First-principles data

Task: estimate the MS2 result for Hf2PbSiO8 (No. 3).
Answer: unit-cell volume 134.8 Å³ and number of atoms in the cell 12

Q: What does SevenNet-l3i5 (machine-learned potential) give for Al5Ga (No. 187)?
A: The conventional cell volume is 101.0 Å³ and the number of atoms in the cell is 6.

Q: What does PET-OMat-S (machine-learned potential) give for GeC3 (No. 115)?
A: The unit-cell volume (Z = 1) is 34.91 Å³.

Q: What does r2SCAN give for SnAl3Ir2Cd2 (No. 8)?
A: The unit-cell volume is 292.0 Å³, the number of formula units Z is 2 and the volume per atom is 18.25 Å³.

Task: estimate the PET-OMAD-S (machine-learned potential) result for BiSn3Cd3As2Sb3 (No. 8).
Answer: conventional cell volume (24 atoms) 775.8 Å³

Task: estimate the r2SCAN result for Ti2ScN3 (No. 139).
Answer: cell volume (Z = 2) 120.6 Å³ and volume per atom 10.05 Å³

Q: What does HSE06 give for Ga2Si2O7 (No. 15)?
A: The unit cell volume is 489.3 Å³ and the number of formula units Z is 4.

Q: What does r2SCAN give for AgIO4 (I41/a)?
A: The unit-cell volume is 341.0 Å³ and the number of atoms in the cell is 24.

Task: estimate the PBEsol result for ordered In1.5Al0.5PBi (No. 1).
Answer: unit cell volume (16 atoms) 471.9 Å³

Task: estimate the r2SCAN result for CdZnHg2SeTe3 (Cm).
Answer: unit cell volume (16 atoms) 511.9 Å³

Task: estimate the PBEsol result for Cs2RbRhCl6 (Fm-3m).
Answer: cell volume V 1224 Å³ and number of atoms in the cell 40

Q: What does HSE06 give for SiO2 (P21)?
A: The volume of the unit cell is 187.0 Å³, the number of formula units Z is 4 and the volume per atom is 15.59 Å³.

Q: What does PET-MAD-S 1.6 (machine-learned potential) give for K8Sb5P (Cm)?
A: The unit cell volume is 1071 Å³, the number of formula units Z is 2 and the volume per atom is 38.24 Å³.

Task: estimate the r2SCAN result for Ag3Sn (Imm2).
Answer: cell volume (Z = 2) 152.1 Å³

Task: estimate the r²SCAN+D4 result for baddeleyite-type NbON (P21/c).
Answer: volume of the conventional unit cell 127.7 Å³ and number of formula units Z 4

Task: estimate the r2SCAN result for SnTi2Hf (No. 63).
Answer: cell volume 307.4 Å³, number of atoms in the cell 16 and volume per atom 19.21 Å³

Task: estimate the r2SCAN result for 2H-AlCuO2 (No. 194).
Answer: unit cell volume (8 atoms) 79.20 Å³

Q: What does r²SCAN+rVV10 give for Al3Be2As3I4 (No. 20)?
A: The volume of the unit cell (Z = 4) is 1304 Å³.

Q: What does vdW-DF3-opt1 give for ZnCd3S4 (P-43m)?
A: The unit cell volume is 188.0 Å³, the number of formula units Z is 1 and the volume per atom is 23.50 Å³.

Task: estimate the r²SCAN+U result for ZnFeAl4O8 (F-43m).
Answer: volume of the unit cell 534.8 Å³ and number of formula units Z 4

Task: estimate the LDA result for HT-CoLiO2.
Answer: unit cell volume (hexagonal axes, Z = 3) 92.66 Å³

Task: estimate the r2SCAN result for Ba4Mg2O3N2 (P-3m1).
Answer: unit cell volume (11 atoms) 206.6 Å³

Q: What does PET-OMAD-S (machine-learned potential) give for Zn2CaSi2 (No. 129)?
A: The unit cell volume (Z = 2) is 175.6 Å³.

Q: What does r2SCAN give for Ba3AsBr3 (No. 10)?
A: The volume of the unit cell (Z = 1) is 292.5 Å³.